Simulation summary

Na5CoO2(CO3) (space group Pmm2, No. 25) was studied in r2SCAN, where its magnetic moment equals 0.00 μB/formula unit.